Calculations on Ca2Mg3Ag2 (space group C2/m, monoclinic) with r2SCAN yield an imaginary part of the interband dielectric function at 0.5 eV of 100, an imaginary part of the interband dielectric function at 0.75 eV of 63, an imaginary part of the interband dielectric function at 1 eV of 32, an imaginary part of the interband dielectric function at 1.25 eV of 18, an imaginary part of the interband dielectric function at 1.5 eV of 13 and an imaginary part of the interband dielectric function at 2 eV of 9.4.